Simulation summary

Formula	Space group	Method	Result
BaPdSi (barium palladium silicide)	P2$_{1}$3	r²SCAN	root-mean-square displacement of Ba along one axis at 0 K 0.040 Å; root-mean-square displacement of Pd along one axis at 0 K 0.040 Å; root-mean-square displacement of Si along one axis at 0 K 0.053 Å
intermetallic Ni$_{2}$MnGa	I4/mmm	r²SCAN	root-mean-square displacement of Ni along one axis at 0 K 0.042 Å; root-mean-square displacement of Mn along one axis at 0 K 0.041 Å; root-mean-square displacement of Ga along one axis at 0 K 0.039 Å
LaPdP (lanthanum palladium phosphide)	P6$_{3}$/mmc	r²SCAN	root-mean-square displacement of La along one axis at 0 K 0.036 Å; root-mean-square displacement of Pd along one axis at 0 K 0.040 Å; root-mean-square displacement of P along one axis at 0 K 0.052 Å
potassium hexafluorophosphate	R$\bar{3}$	r²SCAN	root-mean-square displacement of K along one axis at 0 K 0.067 Å; root-mean-square displacement of P along one axis at 0 K 0.049 Å; root-mean-square displacement of F along one axis at 0 K 0.071 Å
intermetallic Hf$_{2}$Ni	I4/mcm	r²SCAN	root-mean-square displacement of Hf along one axis at 0 K 0.033 Å; root-mean-square displacement of Ni along one axis at 0 K 0.043 Å
Ho2HfS5	Pnma	r²SCAN	root-mean-square displacement of Ho along one axis at 0 K 0.034 Å; root-mean-square displacement of Hf along one axis at 0 K 0.031 Å; root-mean-square displacement of S along one axis at 0 K 0.048 Å
AsBi$_{2}$Ca$_{6}$P	P2$_{1}$/c	r2SCAN+rVV10	root-mean-square displacement of Ca along one axis at 0 K 0.059 Å; root-mean-square displacement of Bi along one axis at 0 K 0.040 Å; root-mean-square displacement of As along one axis at 0 K 0.044 Å; root-mean-square displacement of P along one axis at 0 K 0.052 Å
Ba$_{2}$Ag$_{2}$HfSe$_{5}$ (barium silver hafnium selenide)	C2/m	r2SCAN+rVV10	root-mean-square displacement of Ag along one axis at 0 K 0.054 Å; root-mean-square displacement of Ba along one axis at 0 K 0.040 Å; root-mean-square displacement of Hf along one axis at 0 K 0.036 Å; root-mean-square displacement of Se along one axis at 0 K 0.044 Å
Ba$_{3}$MgMo$_{2}$O$_{9}$ (barium magnesium molybdenum oxide)	C2	r2SCAN+U	root-mean-square displacement of Ba along one axis at 0 K 0.035 Å; root-mean-square displacement of Mg along one axis at 0 K 0.050 Å; root-mean-square displacement of Mo along one axis at 0 K 0.030 Å; root-mean-square displacement of O along one axis at 0 K 0.058 Å
Cs$_{2}$NiP$_{2}$S$_{6}$	P2$_{1}$/c	r2SCAN+rVV10	root-mean-square displacement of Cs along one axis at 0 K 0.051 Å; root-mean-square displacement of Ni along one axis at 0 K 0.051 Å; root-mean-square displacement of P along one axis at 0 K 0.048 Å; root-mean-square displacement of S along one axis at 0 K 0.059 Å
Cu$_{2}$HgS$_{3}$SiTe	Cm	r²SCAN	root-mean-square displacement of Cu along one axis at 0 K 0.055 Å; root-mean-square displacement of Hg along one axis at 0 K 0.046 Å; root-mean-square displacement of Si along one axis at 0 K 0.049 Å; root-mean-square displacement of Te along one axis at 0 K 0.038 Å; root-mean-square displacement of S along one axis at 0 K 0.051 Å
RbScS$_{2}$ (rubidium scandium sulfide)	R$\bar{3}$m	r²SCAN	root-mean-square displacement of Rb along one axis at 0 K 0.050 Å; root-mean-square displacement of Sc along one axis at 0 K 0.047 Å; root-mean-square displacement of S along one axis at 0 K 0.051 Å
Cu$_{4}$NaO$_{12}$Te$_{2}$Tl$_{3}$	C2/m	r²SCAN	root-mean-square displacement of Na along one axis at 0 K 0.066 Å; root-mean-square displacement of Tl along one axis at 0 K 0.048 Å; root-mean-square displacement of Cu along one axis at 0 K 0.043 Å; root-mean-square displacement of Te along one axis at 0 K 0.031 Å; root-mean-square displacement of O along one axis at 0 K 0.058 Å
gold monoiodide	P4$_{2}$/ncm	r2SCAN+rVV10	root-mean-square displacement of Au along one axis at 0 K 0.045 Å; root-mean-square displacement of I along one axis at 0 K 0.048 Å
BaO$_{8}$PdS$_{2}$	C2/m	r²SCAN	root-mean-square displacement of Ba along one axis at 0 K 0.042 Å; root-mean-square displacement of Pd along one axis at 0 K 0.038 Å; root-mean-square displacement of S along one axis at 0 K 0.046 Å; root-mean-square displacement of O along one axis at 0 K 0.068 Å
spinel magnesium gallate	-	r²SCAN	root-mean-square displacement of Mg along one axis at 0 K 0.047 Å; root-mean-square displacement of Ga along one axis at 0 K 0.035 Å; root-mean-square displacement of O along one axis at 0 K 0.051 Å